DFT results

formula  symmetry  theory  result
Ni12ScB6  No. 166  DFT-r2SCAN  interband ε2 (3 eV) 10; interband ε2 (5 eV) 8.8
ThY2  No. 166  DFT-r2SCAN  interband ε2 (0.5 eV) 84; interband ε2 (0.75 eV) 58; interband ε2 (1 eV) 41; interband ε2 (1.25 eV) 29; interband ε2 (1.5 eV) 28; interband ε2 (2 eV) 29
SnCuMg14  No. 187  DFT-r2SCAN  interband ε2 (0.5 eV) 152; interband ε2 (0.75 eV) 111; interband ε2 (1 eV) 70; interband ε2 (1.25 eV) 54; interband ε2 (1.5 eV) 35; interband ε2 (2 eV) 14
6H-perovskite Os2Ba3LiO9  -  DFT-r2SCAN  interband ε2 (3 eV) 3.3; interband ε2 (5 eV) 2.1
Au2Nb4CN  No. 164  DFT-r2SCAN  interband ε2 (3 eV) 18; interband ε2 (5 eV) 8.9
RhLaCa3  No. 12  DFT-r2SCAN  interband ε2 (0.5 eV) 55; interband ε2 (0.75 eV) 46; interband ε2 (1 eV) 31; interband ε2 (1.25 eV) 22; interband ε2 (1.5 eV) 14; interband ε2 (2 eV) 8.1
Nb3Ta2C4  No. 12  DFT-r2SCAN  interband ε2 (0.5 eV) 55; interband ε2 (0.75 eV) 57; interband ε2 (1 eV) 41; interband ε2 (1.25 eV) 30; interband ε2 (1.5 eV) 26; interband ε2 (2 eV) 22
IrAu8  I4/mmm  DFT-r2SCAN  interband ε2 (0.5 eV) 38; interband ε2 (0.75 eV) 30; interband ε2 (1 eV) 44; interband ε2 (1.25 eV) 37; interband ε2 (1.5 eV) 38; interband ε2 (2 eV) 15
Ga2Rh4FeMg  No. 123  DFT-r2SCAN  interband ε2 (0.5 eV) 20; interband ε2 (0.75 eV) 27; interband ε2 (1 eV) 23; interband ε2 (1.25 eV) 27; interband ε2 (1.5 eV) 25; interband ε2 (2 eV) 25
Zn11AuZr  No. 12  DFT-r2SCAN  interband ε2 (3 eV) 27; interband ε2 (5 eV) 5.4
Ta4LaGe2  No. 65  DFT-r2SCAN  interband ε2 (3 eV) 15; interband ε2 (5 eV) 13
InZn4Cu15  No. 123  DFT-r2SCAN  interband ε2 (3 eV) 9.2; interband ε2 (5 eV) 6.2
GaPd2LaSi  No. 129  DFT-r2SCAN  interband ε2 (3 eV) 6.2; interband ε2 (5 eV) 7.4
NiCeP  No. 194  DFT-r2SCAN  interband ε2 (3 eV) 9.3; interband ε2 (5 eV) 8.8
In2Ga4Sn3  C2/m  DFT-r2SCAN  interband ε2 (0.5 eV) 193; interband ε2 (0.75 eV) 100; interband ε2 (1 eV) 82; interband ε2 (1.25 eV) 54; interband ε2 (1.5 eV) 38; interband ε2 (2 eV) 23
CaTa2Rh3  P4/mmm  DFT-r2SCAN  interband ε2 (0.5 eV) 65; interband ε2 (0.75 eV) 45; interband ε2 (1 eV) 40; interband ε2 (1.25 eV) 25; interband ε2 (1.5 eV) 18; interband ε2 (2 eV) 16
Bi3GaIn12  No. 123  DFT-r2SCAN  interband ε2 (3 eV) 9.3; interband ε2 (5 eV) 1.6
PdCo2Zr3  No. 123  DFT-r2SCAN  interband ε2 (0.5 eV) 72; interband ε2 (0.75 eV) 64; interband ε2 (1 eV) 37; interband ε2 (1.25 eV) 23; interband ε2 (1.5 eV) 17; interband ε2 (2 eV) 17
AlCuDy  No. 189  DFT-r2SCAN  interband ε2 (0.5 eV) 46; interband ε2 (0.75 eV) 37; interband ε2 (1 eV) 32; interband ε2 (1.25 eV) 25; interband ε2 (1.5 eV) 26; interband ε2 (2 eV) 18
BaRh2Al9  P6/mmm  DFT-r2SCAN  interband ε2 (0.5 eV) 7.3; interband ε2 (0.75 eV) 7.9; interband ε2 (1 eV) 15; interband ε2 (1.25 eV) 16; interband ε2 (1.5 eV) 20; interband ε2 (2 eV) 39
La2CuAu3Ge4  P-4m2  DFT-r2SCAN  interband ε2 (3 eV) 13; interband ε2 (5 eV) 7.2
Ni4YGe  No. 65  DFT-r2SCAN  interband ε2 (3 eV) 8.9; interband ε2 (5 eV) 6.1
Ga5Pd5Y2  No. 47  DFT-r2SCAN  interband ε2 (3 eV) 10; interband ε2 (5 eV) 7.4
Ga10NiY3  No. 47  DFT-r2SCAN  interband ε2 (3 eV) 20; interband ε2 (5 eV) 9.3